Computed values

Q: What does r2SCAN give for LiMg2NCl2 (P-3m1)?
A: The total magnetic moment is 0.00 μB per formula unit.

Task: estimate the PBE result for CuTe<sub>3</sub>Zn<sub>2</sub> (Cmc2<sub>1</sub>).
Answer: magnetic moment 0.00 μB/formula unit

Q: What does r²SCAN+rVV10 give for CsNaPbO3 (C2/c)?
A: The magnetic moment per formula unit is 0.00 μB.

Q: What does r2SCAN give for CrFeSb<sub>2</sub> (P-3m1) (remark: another spin order may be lower)?
A: The magnetic moment is 4.55 μB/formula unit.

Task: estimate the r²SCAN+U result for Cu<sub>2</sub>NiO<sub>6</sub>Te (I2<sub>1</sub>2<sub>1</sub>2<sub>1</sub>).
Answer: magnetic moment per formula unit 1.0 μB

Task: estimate the PBE+U result for Ag<sub>2</sub>F<sub>6</sub>MnNa (P2<sub>1</sub>/c) (remark: another spin order may be lower).
Answer: magnetic moment 4.0 μB per formula unit

Task: estimate the r²SCAN+rVV10 result for CdHg<sub>3</sub>O<sub>4</sub> (R-3m).
Answer: total spin moment per formula unit 0.00 μB

Task: estimate the LDA result for VSnS2Se2 (P3m1) (remark: another spin order may be lower).
Answer: magnetic moment 1.04 μB/formula unit

Q: What does r2SCAN give for MnRhZn<sub>6</sub> (Fm-3m)?
A: The net moment per formula unit is 0.00 μB.

Q: What does revPBE give for Co<sub>3</sub>In<sub>2</sub>Pd<sub>3</sub>Sb<sub>2</sub> (Pmm2) (remark: another spin order may be lower)?
A: The net magnetic moment is 2.61 μB/formula unit.

Q: What does r2SCAN give for Ge<sub>2</sub>N<sub>4</sub>Ti<sub>3</sub> (P6<sub>3</sub>/mmc)?
A: The total spin moment is 0.00 μB per formula unit.

Task: estimate the r²SCAN+rVV10 result for Ag<sub>2</sub>Al<sub>2</sub>Be<sub>3</sub>Te<sub>8</sub>Zn (P1).
Answer: total spin moment per formula unit 0.00 μB

Task: estimate the HSE06 result for BaO<sub>6</sub>RhTa (P312) (remark: other calculations of this phase find no net moment).
Answer: magnetic moment 2.00 μB per formula unit

Task: estimate the r2SCAN result for NaO<sub>6</sub>V<sub>2</sub>Y (Pmn2<sub>1</sub>) (remark: the magnetic order is undecided).
Answer: M<sub>tot</sub> per f.u. 2.0 μ_B

Task: estimate the r2SCAN result for Ac<sub>2</sub>B<sub>4</sub>Rh<sub>5</sub> (Fmmm).
Answer: net moment per formula unit 0.00 μB

Q: What does WC give for Co<sub>2</sub>O<sub>6</sub>PbZr (P4/mmm) (remark: doubtful)?
A: The total spin moment is 0.00 μB/formula unit.